monoclinic Fe2Rb3Br2Cl7 in #12, element: Fe by r2SCAN+U (U by linear response) => band gap by r2SCAN with its own U alone 1.85 eV